DFT results

Q: What does DFT-PBEsol give for Ni2Ti3Cu3Al2 (Pm) (remark: doubtful: it relaxed to a cell whose proportions differ from the given one's by over 8%)?
A: The net magnetic moment is 0.07 μB per atom.

Q: What does DFT-r2SCAN give for La4AgAl (No. 123)?
A: The net magnetic moment is 0.40 μB per atom.